When LiCa$_{2}$AgCl$_{6}$ (R3, No. 146) (at 2 gigapascals) is calculated with vdW-DF, the calculated electronic band gap is 4.01 eV.
We ran r²SCAN on Gd3BiSn4O14 (R-3m) and found that its formation energy per atom is -2.51 eV atom⁻¹.
When NaCr$_{2}$Te$_{4}$ (P2/m, No. 10) is calculated with r²SCAN, the calculated density is 5.24 g/cm3, the ΔE vs. competing phases is 7 meV per atom, the atomization energy per atom is 3.04 eV atom⁻¹ and the total DOS at the Fermi energy is 0.24 per eV per atom.
When InGa$_{3}$PSb$_{3}$ (P3m1, No. 156) (+1% uniaxial deformation along [0001]) is calculated with r2SCAN+rVV10, the volume per atom is 27.9 Å³ per atom.